Calculated properties

Within r2SCAN+U, MgIn2VO6 [P1] is found to have an isochoric heat capacity (50 K) of 23 J/(mol K), an isochoric heat capacity (100 K) of 69 J/(mol K), an isochoric heat capacity (200 K) of 149 J/(mol K), an isochoric heat capacity (298 K) of 191 J/(mol K), an isochoric heat capacity (600 K) of 232 J/(mol K) and an isochoric heat capacity (1000 K) of 243 J/(mol K).
Ga2 Ir1 La1 Ni1 [P4/nmm] was studied in r²SCAN, where its energy above hull equals 2 meV/atom, its cohesive energy equals 4.98 eV/atom, its states at Fermi level equals 0.49 per eV per atom, its unenhanced Sommerfeld coefficient equals 5.75 mJ/(mol K²), its density equals 9.76 g/cm³ and its formation energy with spin-orbit coupling equals -0.697 eV/atom.
B1 Rh6 Si1 Y2 [Fm-3m] was studied in r²SCAN, where its energy above hull equals 98 meV/atom, its cohesive energy equals 5.96 eV/atom, its states at Fermi level equals 0.72 per eV per atom, its unenhanced Sommerfeld coefficient equals 16.9 mJ/(mol K²) and its density equals 8.71 g/cm³.
Within r²SCAN, K1 Na2 O9 P3 [P-1] is found to have an isochoric heat capacity (50 K) of 54 J/(mol K), an isochoric heat capacity (100 K) of 123 J/(mol K), an isochoric heat capacity (200 K) of 206 J/(mol K), an isochoric heat capacity (298 K) of 253 J/(mol K), an isochoric heat capacity (600 K) of 324 J/(mol K) and an isochoric heat capacity (1000 K) of 354 J/(mol K).